Crystal  Space group  Method  Result
AgCuIn2Te4  I-42m  r²SCAN+D3(BJ)  volume of the conventional unit cell 504.5 Å³; number of formula units Z 2
Ni3Ge  P6_3/mmc  DFT-PBEsol  volume of the conventional unit cell (Z = 2) 87.67 Å³; volume per atom 10.96 Å³